Task: estimate the r2SCAN+rVV10 result for NiNTe (space group P2$_1$/c).
Answer: elastic shear modulus 10.8 GPa, E-modulus 26.4 GPa, Poisson ratio 0.23, density 5.07 g/cm³, bulk modulus −V(∂P/∂V) 11.9 GPa and universal elastic anisotropy (A$_U$) 5.0

Task: estimate the DFT-r2SCAN result for SrMg$_2$AuSi (space group I4mm).
Answer: elastic shear modulus 34.1 GPa, E-modulus 85.7 GPa, Poisson ratio 0.26, density 5.23 g/cm³, bulk modulus −V(∂P/∂V) 58.7 GPa and universal elastic anisotropy (A$_U$) 0.10

Q: What does DFT-r2SCAN give for Zr$_4$SiC$_3$ (space group P6$_3$/mmc)?
A: The elastic shear modulus is 134 GPa and the E-modulus is 324 GPa.

Task: estimate the r2SCAN+rVV10 result for CuBS$_2$ (space group I$\bar{4}$2d).
Answer: elastic shear modulus 70 GPa and E-modulus 177 GPa

In the lab, GdScO3 (Pnma) shows a density of 6.638 g/cm³ (perovskite, from unit-cell volume).
Q: What does DFT-r2SCAN give for orthorhombic gadolinium scandium oxide?
A: The elastic shear modulus is 88.5 GPa, the E-modulus is 228 GPa, the Poisson ratio is 0.29, the density is 6.64 g/cm³, the bulk modulus −V(∂P/∂V) is 176 GPa and the universal elastic anisotropy (A$_U$) is 0.09.

Q: What does DFT-r2SCAN give for Ag2Zn3Al2 (space group C2/m)?
A: The elastic shear modulus is 20.3 GPa, the E-modulus is 56.7 GPa, the Poisson ratio is 0.40, the density is 7.06 g/cm³, the bulk modulus −V(∂P/∂V) is 88.8 GPa and the universal elastic anisotropy (A$_U$) is 6.2.

Task: estimate the DFT-r2SCAN result for Ti$_5$NbIr$_2$ (space group P$\bar{4}$m2).
Answer: elastic shear modulus 52.4 GPa, E-modulus 144 GPa, Poisson ratio 0.37, density 9.38 g/cm³, bulk modulus −V(∂P/∂V) 186 GPa and universal elastic anisotropy (A$_U$) 0.70

Task: estimate the DFT-r2SCAN result for ZnPtSbO$_6$ (space group P$\bar{3}$1c).
Answer: elastic shear modulus 55.2 GPa, E-modulus 148 GPa, Poisson ratio 0.34, density 7.81 g/cm³, bulk modulus −V(∂P/∂V) 140 GPa and universal elastic anisotropy (A$_U$) 1.4

Q: What does r2SCAN+rVV10 give for ordered CdSnSb$_{0.5}$P$_{1.5}$ (space group C2)?
A: The elastic shear modulus is 27 GPa and the E-modulus is 71 GPa.

Task: estimate the DFT-r2SCAN result for Ba$_2$PdPt$_3$Ge$_4$ (space group P$\bar{4}$m2).
Answer: elastic shear modulus 32.3 GPa, E-modulus 86.8 GPa, Poisson ratio 0.34, density 9.98 g/cm³, bulk modulus −V(∂P/∂V) 91.8 GPa and universal elastic anisotropy (A$_U$) 0.90

Task: estimate the DFT-r2SCAN result for ordered CuAlSe$_{0.5}$S$_{1.5}$ (space group C2).
Answer: elastic shear modulus 36.4 GPa, E-modulus 95.4 GPa, Poisson ratio 0.31, density 3.87 g/cm³, bulk modulus −V(∂P/∂V) 83.8 GPa and universal elastic anisotropy (A$_U$) 0.78

Q: What does DFT-r2SCAN give for spinel MgRh$_2$O$_4$ (space group Fd$\bar{3}$m)?
A: The elastic shear modulus is 58 GPa and the E-modulus is 157 GPa.

Q: What does DFT-r2SCAN give for YTaNb2O6 (space group Cmcm)?
A: The elastic shear modulus is 113 GPa and the E-modulus is 279 GPa.

Task: estimate the DFT-r2SCAN result for NaCuGe (space group I4/mmm).
Answer: elastic shear modulus 25 GPa and E-modulus 63 GPa

Task: estimate the DFT-r2SCAN result for YZr$_5$P$_6$ (space group C2/m).
Answer: elastic shear modulus 79.3 GPa, E-modulus 198 GPa, Poisson ratio 0.25, density 5.29 g/cm³, bulk modulus −V(∂P/∂V) 132 GPa and universal elastic anisotropy (A$_U$) 1.2

Q: What does DFT-r2SCAN give for CoAu$_2$O$_5$ (space group C2)?
A: The elastic shear modulus is 51 GPa and the E-modulus is 133 GPa.

Task: estimate the DFT-r2SCAN result for AgV$_{2}$N (space group P6$_{3}$/mmc).
Answer: elastic shear modulus 87 GPa and E-modulus 219 GPa

Q: What does DFT-r2SCAN give for PrNiO$_3$ (space group R$\bar{3}$c)?
A: The elastic shear modulus is 89 GPa and the E-modulus is 231 GPa.

Q: What does DFT-r2SCAN give for Pd$_2$ZnIn$_2$ (space group Immm)?
A: The elastic shear modulus is 33.8 GPa, the E-modulus is 91.9 GPa, the Poisson ratio is 0.36, the density is 9.32 g/cm³, the bulk modulus −V(∂P/∂V) is 108 GPa and the universal elastic anisotropy (A$_U$) is 0.40.

Task: estimate the DFT-r2SCAN result for MgNbIrCu (space group F$\bar{4}$3m).
Answer: elastic shear modulus 46.3 GPa, E-modulus 128 GPa, Poisson ratio 0.38, density 10.2 g/cm³, bulk modulus −V(∂P/∂V) 176 GPa and universal elastic anisotropy (A$_U$) 2.5

Task: estimate the DFT-r2SCAN result for LaHfCo$_6$B$_4$ (space group Pmmm).
Answer: elastic shear modulus 133 GPa, E-modulus 331 GPa, Poisson ratio 0.25, density 9.18 g/cm³, bulk modulus −V(∂P/∂V) 217 GPa and universal elastic anisotropy (A$_U$) 0.19

Q: What does DFT-r2SCAN give for RhSn$_3$ (space group Cmce)?
A: The elastic shear modulus is 50 GPa and the E-modulus is 126 GPa.

Q: What does DFT-r2SCAN give for CoPd$_2$Sn$_3$Te$_3$ (space group Pca2$_1$)?
A: The elastic shear modulus is 38 GPa and the E-modulus is 100 GPa.

Task: estimate the DFT-r2SCAN result for half-Heusler TaCoSn.
Answer: elastic shear modulus 95.5 GPa, E-modulus 243 GPa, Poisson ratio 0.27, density 11.5 g/cm³, bulk modulus −V(∂P/∂V) 180 GPa and universal elastic anisotropy (A$_U$) 0.14

Q: What does r2SCAN+rVV10 give for Na8As2Se (space group C2/m)?
A: The elastic shear modulus is 16 GPa and the E-modulus is 38 GPa.

Task: estimate the DFT-r2SCAN result for Ca$_4$SnS$_5$ (space group I4/mmm).
Answer: elastic shear modulus 38.8 GPa, E-modulus 95.9 GPa, Poisson ratio 0.24, density 3.11 g/cm³, bulk modulus −V(∂P/∂V) 60.7 GPa and universal elastic anisotropy (A$_U$) 0.55

Q: What does DFT-r2SCAN give for SrNiAl$_9$ (space group P6$_3$/mmc)?
A: The elastic shear modulus is 45.5 GPa, the E-modulus is 114 GPa, the Poisson ratio is 0.25, the density is 3.26 g/cm³, the bulk modulus −V(∂P/∂V) is 76.4 GPa and the universal elastic anisotropy (A$_U$) is 0.29.

Task: estimate the DFT-r2SCAN result for GaTiV$_2$N$_2$ (space group P3m1).
Answer: elastic shear modulus 129 GPa and E-modulus 312 GPa

Q: What does DFT-r2SCAN give for Y3Ni4Ga2 (space group C2/m)?
A: The elastic shear modulus is 36.0 GPa, the E-modulus is 96.9 GPa, the Poisson ratio is 0.34, the density is 6.70 g/cm³, the bulk modulus −V(∂P/∂V) is 103 GPa and the universal elastic anisotropy (A$_U$) is 0.91.

Task: estimate the DFT-r2SCAN result for PbYIO6 (space group P-31c).
Answer: elastic shear modulus 37.6 GPa, E-modulus 98.4 GPa, Poisson ratio 0.31, density 6.20 g/cm³, bulk modulus −V(∂P/∂V) 73.1 GPa and universal elastic anisotropy (A$_U$) 1.1

Q: What does r2SCAN+rVV10 give for Ba$_2$ScGaS$_5$ (space group Cmc2$_1$)?
A: The elastic shear modulus is 26.2 GPa, the E-modulus is 66.8 GPa, the Poisson ratio is 0.28, the density is 4.08 g/cm³, the bulk modulus −V(∂P/∂V) is 49.0 GPa and the universal elastic anisotropy (A$_U$) is 0.82.

Task: estimate the DFT-r2SCAN result for SrLuNiH$_5$ (space group P2$_1$/m).
Answer: elastic shear modulus 38 GPa and E-modulus 96 GPa